Simulation summary

| Crystal | Theory | Remark | Glass-limit thermal conductivity at room temperature from Cahill's formula [W/(m·K)] | Cahill-Pohl minimum thermal conductivity at high temperature [W/(m·K)] | Longitudinal sound velocity vl [km/s] | Transverse speed of sound [km/s] |
|---|---|---|---|---|---|---|
| melt-quenched amorphous Ge19Se34Te47 | r²SCAN+rVV10 | a learned potential made the glass; its conductivities tend to be high | 0.24 | 0.25 | 2.21 | 1.19 |
| melt-quenched amorphous Si0.69Ca0.31O1.69 | r²SCAN+rVV10 | a learned potential made the glass | 1.0 | 1.1 | 5.68 | 3.26 |